Simulation summary

stannite Ag<sub>2</sub>CdSnSe<sub>4</sub>, biaxially strained by +3% in the (110) plane by r²SCAN → lowest ω<sub>opt</sub>(Γ) (< 0 if imaginary) 31.85 cm-1
Ca<sub>2</sub>WO<sub>5</sub> [C2, no. 5] by GGA-PBEsol → lowest ω<sub>opt</sub>(Γ) (< 0 if imaginary) 152.9 cm-1, average electronic part of the relative permittivity 3.718, long-wavelength index of refraction (isotropic average) 1.928
LuWO<sub>4</sub> [P2/c, no. 13], biaxially strained by +1.6% in the (010) plane by r²SCAN → lowest ω<sub>opt</sub>(Γ) (< 0 if imaginary) 83.80 cm-1
C2HgN2S2 [P21/c] by HSE06+D3 → lowest ω<sub>opt</sub>(Γ) (< 0 if imaginary) 17.55 cm-1